Calculations on SiSe2 (silicon diselenide) (P-3m1) with PET-OMat-S+D3(BJ) (machine-learned potential) yield a unit cell volume of 64.34 Å³ and a number of atoms in the cell of 3.